Calculated properties

Crystal & Space group & Theory & Result \\
\hline
CdZn2Se3 & P3m1 & PBEsol & volume of the unit cell (Z = 1) 145.2 Å³ \\
W7Cr & Im-3m & revTPSS & volume of the unit cell (Z = 2) 243.0 Å³ \\
NaCl-type tin antimonide & - & SevenNet-l3i5 (machine-learned potential) & volume of the unit cell (8 atoms) 237.4 Å³ \\
Li2PuBr6 & P-31c & r²SCAN+rVV10 & volume of the unit cell (18 atoms) 504.4 Å³ \\
NaSnF2Br & P2_1/m & r²SCAN & volume of the unit cell (Z = 2) 205.5 Å³; volume per atom 20.55 Å³ \\
dysprosium pyrosilicate & C2/m & PBEsol & volume of the unit cell 286.5 Å³; number of atoms in the cell 22 \\
Lu2Ru2Rh15 & R-3m & r²SCAN & volume of the unit cell (hexagonal axes, 57 atoms) 880.6 Å³ \\
Mg2Cr5C3 & R-3m & r²SCAN & volume of the unit cell (hexagonal axes) 376.5 Å³; number of formula units Z 3; volume per atom 12.55 Å³ \\
ordered ZnGe0.5Si0.5As2 & I-4 & HSE06 & volume of the unit cell (16 atoms) 354.7 Å³; volume per atom 22.17 Å³ \\
Si2SO3 & C2 & PBEsol & volume of the unit cell (12 atoms) 200.1 Å³; volume per atom 16.67 Å³ \\
zirconium fluoride & P2_1/c & PBEsol & volume of the unit cell (20 atoms) 239.0 Å³ \\
In2Te2BrI & Cm & optPBE-vdW & volume of the unit cell 478.1 Å³; number of atoms in the cell 12; volume per atom 39.84 Å³ \\
LiCuS & P-6m2 & r²SCAN & volume of the unit cell (3 atoms) 46.45 Å³; volume per atom 15.48 Å³ \\
HfZr3 & P-6m2 & RPBE & volume of the unit cell 94.96 Å³; number of formula units Z 1; volume per atom 23.74 Å³ \\
Hf2SSe3 & P-3m1 & PET-OMat-S+D3(BJ) (machine-learned potential) & volume of the unit cell (12 atoms) 284.2 Å³ \\
CuNi7 & Fm-3m & MACE-MPA-0 (machine-learned potential) & volume of the unit cell 352.8 Å³; number of atoms in the cell 32; volume per atom 11.02 Å³ \\
VAlB4 & Pmmm & r²SCAN & volume of the unit cell 48.54 Å³; number of atoms in the cell 6 \\
Ta2V3C2N3 & P3m1 & r²SCAN & volume of the unit cell 97.45 Å³; number of formula units Z 1 \\
Hf3TiAl2C2 & P-6m2 & r²SCAN & volume of the unit cell 253.9 Å³; number of formula units Z 2 \\
Zr4Ge3As4Te & Pmm2 & r²SCAN & volume of the unit cell (12 atoms) 236.4 Å³ \\
SbGa3N2P2 & P3m1 & PBEsol & volume of the unit cell 128.8 Å³; number of atoms in the cell 8 \\
beta-gallia & - & GFN1-xTB (tight binding) & volume of the unit cell 223.7 Å³; number of atoms in the cell 20 \\
In2GaN3 & Cmc21 & r²SCAN & volume of the unit cell 336.5 Å³; number of formula units Z 4 \\
CsPbCoH6 & Cm & r²SCAN & volume of the unit cell 260.4 Å³; number of atoms in the cell 18 \\
Mg2ZnO3 & C2/m & PET-OMAD-S (machine-learned potential) & volume of the unit cell (Z = 4) 227.7 Å³ \\
BeZnS2 & Pmn2_1 & SG4 & volume of the unit cell (8 atoms) 131.6 Å³; volume per atom 16.45 Å³ \\
Cs2PbThS4 & P2/m & r²SCAN+rVV10 & volume of the unit cell 253.4 Å³; number of atoms in the cell 8 \\
BaSbCl & Cc & PBE & volume of the unit cell 458.9 Å³; number of atoms in the cell 12 \\
wurtzite indium(III) nitride & P6_3mc & r²SCAN+D3(BJ) & volume of the unit cell (4 atoms) 61.98 Å³ \\
Os2Si & Pbam & r²SCAN & volume of the unit cell 319.7 Å³; number of atoms in the cell 24; volume per atom 13.32 Å³ \\
Ga4AsP3 & P-43m & r²SCAN & volume of the unit cell 166.7 Å³; number of formula units Z 1 \\
ZrTe2S & P2_1/m & rVV10 & volume of the unit cell 214.0 Å³; number of atoms in the cell 8 \\